DFT results

r2SCAN+rVV10 predicts that K₃Y₂NpS₆ (C2/m) has a net spin moment of 0.0 Bohr magnetons per atom.
MS-B86bl predicts that SrPdFeAs₂ (F222) has a net spin moment of 0.0 Bohr magnetons per atom.